Simulation summary

DFT-r2SCAN run on GeNbS₄ in No. 38 finished: cell volume V (24 atoms) = 565.0 Å³
DFT-HSE06 run on Hf₂MoN in No. 71 finished: unit cell volume (8 atoms) = 129.0 Å³
HSEsol run on ordered Ga₀.₆₂₅Al₀.₃₇₅As in No. 81 finished: conventional cell volume (16 atoms) = 358.2 Å³
DFT-r2SCAN run on HfMnNiZn2Ge4 in Amm2 finished: cell volume = 2547 Å³, number of atoms in the cell = 144
PET-MAD-S 1.6 (machine-learned potential) run on NbWO5 in I4mm finished: cell volume V = 256.3 Å³, number of atoms in the cell = 14
DFT-r2SCAN run on Mg₆Cu₂AuBi₃ in No. 71 finished: volume of the unit cell (Z = 2) = 529.8 Å³
r2SCAN+D3(BJ) run on Ge₂S₃H₂ in No. 148 finished: unit cell volume (hexagonal axes, Z = 12) = 1708 Å³
DFT-PBEsol run on Ag₂S in No. 63 finished: cell volume = 232.6 Å³, number of formula units Z = 4, volume per atom = 19.38 Å³